Computed values

When C15 HfCo2 [Fd-3m] is calculated with HSEsol (remark: in its own antiferromagnetic order), the magnetic moment is 0.00 μB per atom.
We ran r2SCAN meta-GGA on full-Heusler Co2SnV and found that its formation energy is -0.08 eV per atom.